{"compound": "a-Sn₀.₆₉In₀.₂₄Al₀.₀₇Ox", "method": "r²SCAN+rVV10", "remark": "a learned potential made the glass; this method failed its lab check; its conductivities tend to be low", "k_AF (T = 300 K) [W m-1 K-1]": 0.800, "D_th at 300 K [mm²/s]": 0.328}
{"compound": "amorphous germanium titanium oxide (Ti/(Ge+Ti) = 0.14)", "method": "r²SCAN+rVV10", "remark": "a learned potential made the glass; this method failed its lab check; its conductivities tend to be low", "k_AF (T = 300 K) [W m-1 K-1]": 0.593, "D_th at 300 K [mm²/s]": 0.320}
{"compound": "amorphous silicon-carbon (13 at.% Si and 87 at.% C, mass density 2.571 g cm⁻³)", "method": "r²SCAN+rVV10", "remark": "a learned potential made the glass; this method failed its lab check; its conductivities tend to be low", "k_AF (T = 300 K) [W m-1 K-1]": 1.52, "D_th at 300 K [mm²/s]": 0.798}
{"compound": "a-Si₀.₄₉Al₀.₃₄Ca₀.₁₇Ox", "method": "r²SCAN+rVV10", "remark": "a learned potential made the glass; this method failed its lab check; its conductivities tend to be low", "k_AF (T = 300 K) [W m-1 K-1]": 0.949, "D_th at 300 K [mm²/s]": 0.483}
{"compound": "a-La₀.₄₅Al₀.₃₉Hf₀.₁₆Ox", "method": "r²SCAN+rVV10", "remark": "a learned potential made the glass; this method failed its lab check; its conductivities tend to be low", "k_AF (T = 300 K) [W m-1 K-1]": 0.770, "D_th at 300 K [mm²/s]": 0.346}
{"compound": "a-Ta₀.₅₈Nb₀.₂₈Hf₀.₁₄Ox", "method": "r²SCAN+rVV10", "remark": "a learned potential made the glass; this method failed its lab check; its conductivities tend to be low", "k_AF (T = 300 K) [W m-1 K-1]": 0.677, "D_th at 300 K [mm²/s]": 0.311}
{"compound": "amorphous B70H30 at 2.133 g/cm³", "method": "r²SCAN+rVV10", "remark": "a learned potential made the glass; the glass is under strong stress; the alloy has partly unmixed; this method failed its lab check; its conductivities tend to be low", "k_AF (T = 300 K) [W m-1 K-1]": 1.13, "D_th at 300 K [mm²/s]": 0.442}
{"compound": "a-Si₀.₇₃₆B₀.₂₀₇C₀.₀₅₇:H (13 at.% H, mass density 2.414 g cm⁻³)", "method": "r²SCAN+rVV10", "remark": "a learned potential made the glass; this method failed its lab check; its conductivities tend to be low", "k_AF (T = 300 K) [W m-1 K-1]": 0.717, "D_th at 300 K [mm²/s]": 0.365}
{"compound": "amorphous C40Si31H29 at 1.736 g/cm³", "method": "r²SCAN+rVV10", "remark": "a learned potential made the glass; this method failed its lab check; its conductivities tend to be low", "k_AF (T = 300 K) [W m-1 K-1]": 0.579, "D_th at 300 K [mm²/s]": 0.384}
{"compound": "a-Si–As–Te–S (14 at.% Si, 9 at.% As, 71 at.% Te and 6 at.% S)", "method": "r²SCAN+rVV10", "remark": "a learned potential made the glass; this method failed its lab check; its conductivities tend to be low", "k_AF (T = 300 K) [W m-1 K-1]": 0.116, "D_th at 300 K [mm²/s]": 0.102}
{"compound": "a-Ge–As–Te–Se (12 at.% Ge, 15 at.% As, 10 at.% Te and 63 at.% Se)", "method": "r²SCAN+rVV10", "remark": "a learned potential made the glass; this method failed its lab check; its conductivities tend to be low", "k_AF (T = 300 K) [W m-1 K-1]": 0.134, "D_th at 300 K [mm²/s]": 0.106}
{"compound": "amorphous silicon-carbon (73 at.% Si and 27 at.% C, mass density 2.199 g cm⁻³)", "method": "r²SCAN+rVV10", "remark": "a learned potential made the glass; this method failed its lab check; its conductivities tend to be low", "k_AF (T = 300 K) [W m-1 K-1]": 0.663, "D_th at 300 K [mm²/s]": 0.400}
{"compound": "a-Ta₀.₅Hf₀.₂₈Al₀.₂₂Ox", "method": "r²SCAN+rVV10", "remark": "a learned potential made the glass; this method failed its lab check; its conductivities tend to be low", "k_AF (T = 300 K) [W m-1 K-1]": 0.754, "D_th at 300 K [mm²/s]": 0.321}
{"compound": "amorphous Si40Al31Hf29 oxynitride with 39% N", "method": "r²SCAN+rVV10", "remark": "a learned potential made the glass; this method failed its lab check; its conductivities tend to be low", "k_AF (T = 300 K) [W m-1 K-1]": 0.865, "D_th at 300 K [mm²/s]": 0.381}
{"compound": "amorphous Si oxynitride with 11% N", "method": "r²SCAN+rVV10", "remark": "a learned potential made the glass; the cells have voids; this method failed its lab check; its conductivities tend to be low", "k_AF (T = 300 K) [W m-1 K-1]": 0.963, "D_th at 300 K [mm²/s]": 0.567}